- orthorhombic Ti2C (dititanium carbide) [Pbcn]: DFT (PBEsol) electrical resistivity at 300 K 82 μΩ·cm